When a complex of a lanthanum substitutional on hafnium and a scandium substitutional on hafnium (La$_\text{Hf}$–Sc$_\text{Hf}$) in monoclinic HfO$_{2}$ is calculated with HSE06 (remark: the host may rearrange around La_Hf–Sc_Hf(+1); a lower state of La_Hf–Sc_Hf(+1) may be missing; shallow levels aren't counted), the maximum stable defect charge q is 1 e.